ordered Mg0.4Zn0.6S0.4Te0.6 (#160) was studied in PET-MAD-S 1.6 (machine-learned potential) (remark: without LO-TO splitting), where its top optical phonon equals 333 cm⁻¹.

Within r²SCAN, BaMgZrSe4 (P4/nbm) (+0.8% biaxial strain in the (001) plane) (remark: without LO-TO splitting) is found to have a top optical phonon of 338 cm⁻¹.